First-principles data

Cs₂EuMgSb₂ (space group #115) by r2SCAN+U -> antiferromagnetic-to-paramagnetic transition temperature 12 K, magnetic transition temperature (MFA) 24 K, paramagnetic Curie–Weiss temperature -29 K, magnon bandwidth W 1.7 meV, fastest spin-wave speed 0.97 km s⁻¹, smallest spin wave velocity 0.23 km s⁻¹
Rb₃V₂F₇ (space group #139) by r2SCAN+U -> antiferromagnetic-to-paramagnetic transition temperature 55 K, magnetic transition temperature (MFA) 104 K, paramagnetic Curie–Weiss temperature -104 K, magnon bandwidth W 18 meV, fastest spin-wave speed 7.2 km s⁻¹